With DFT-HSE06, we obtain for CrAl (space group Pm-3m, #221) a net moment of 0.00 μB/formula unit.
With PBE+D3(BJ), we obtain for HfVPtSe<sub>6</sub> (space group P3m1, #156) (remark: another spin order may be lower) a magnetic moment per formula unit of 1.21 μB.
With r²SCAN+rVV10, we obtain for Mn2Zr3Se8 (space group C2/m) a magnetic moment of 0.00 μB per formula unit.
With DFT-r2SCAN, we obtain for BaCaZnGa2SnO8 (space group Pc) a net moment per formula unit of 0.00 μB.
Calculations on BaAu<sub>2</sub>H<sub>2</sub> (space group P-6m2, #187) with DFT-r2SCAN yield a total magnetic moment of 0.00 μB/formula unit.
With DFT-r2SCAN, we obtain for Ba<sub>4</sub>S<sub>3</sub>Cl<sub>2</sub> (space group R-3m, #166) a magnetic moment of 0.00 μB per formula unit.
Calculations on Zn<sub>3</sub>Ir<sub>4</sub>Te<sub>9</sub> (space group R3, #146) with DFT-r2SCAN yield a total magnetic moment of 0.00 μB per formula unit.
Calculations on Mn<sub>2</sub>Co<sub>3</sub>NiSi<sub>2</sub> (space group Pn-3m, #224) with DFT-r2SCAN yield a total spin moment of 11.00 μB per formula unit.
Calculations on Be<sub>4</sub>Cr<sub>3</sub>O<sub>13</sub> (space group P-4, #81) with DFT-r2SCAN yield a magnetic moment of 0.00 μB/formula unit.
Calculations on AlHfTe (space group P4/nmm, #129) with DFT-r2SCAN yield a total spin moment of 0.00 μB per formula unit.
Calculations on Pt<sub>2</sub>MnGa (space group Fm-3m, #225) with TPSS (remark: another spin order may be lower) yield a magnetic moment of 4.14 μB/formula unit.
Calculations on Bi<sub>2</sub>NiTiO<sub>6</sub> (space group Pc, #7) with DFT-r2SCAN yield a net magnetic moment per f.u. of 0.00 Bohr magnetons.